Calculated properties

With hybrid DFT (HSE06), we obtain for Br2FeO2Sc (Pmm2, #25) a calculated Eg (1L) of 2.75 eV.
With r2SCAN+rVV10, we obtain for monolayer WSSe (S side down) on Al(111) an unrelaxed interfacial cleavage energy of 0.387 J m-2, a vertical separation dz at the interface of 3.27 angstrom, a contact work function of 4.19 eV and a sheet-induced vacuum level shift of -0.414 eV.
Calculations on LiMnOs3 (P-1, #2) with DFT (r2SCAN) yield a D_calc of 14.48 g/cm3, an energy above the convex hull of competing phases of 66 meV per atom, an energy of cohesion of 5.81 eV atom⁻¹ and a N(EF) of 0.55 per eV per atom.
Calculations on a (0 1 0)-oriented surface of B3InO6 (Ibam, #72) with DFT (r2SCAN) yield a surface energy per unit area of 0.6 J m-2.